DFT results

PET-MAD-S 1.6 (machine-learned potential) predicts that BInSb₂ (No. 115) has a unit-cell volume (4 atoms) of 102.2 Å³.

DFT-HSE06 predicts that Cd₅O₈SnZn (No. 71) has a unit-cell volume of 401.6 Å³, a number of formula units Z of 2 and a volume per atom of 13.39 Å³.

LAK gives L12 ErPt₃ a unit-cell volume (Z = 1) of 70.48 Å³.

Stillinger-Weber (force field) gives CdHg₃Se₄ (No. 215) a unit-cell volume of 224.3 Å³, a number of atoms in the cell of 8 and a volume per atom of 28.03 Å³.

vdW-DF-C09 predicts that CdMgO₄Zn₂ (No. 6) has a unit-cell volume (8 atoms) of 107.3 Å³ and a volume per atom of 13.41 Å³.

r²SCAN+rVV10 gives Cs₂ORb (No. 164) a unit-cell volume (Z = 1) of 191.4 Å³ and a volume per atom of 47.86 Å³.

PET-OMat-S (machine-learned potential) predicts that CdCu₂O₈V₂Zn (No. 12) has a unit-cell volume (28 atoms) of 343.5 Å³ and a volume per atom of 12.27 Å³.

DFT-r2SCAN gives NO₇Sc₈ (No. 166) a unit-cell volume (hexagonal axes) of 529.4 Å³, a number of atoms in the cell of 48 and a volume per atom of 11.03 Å³.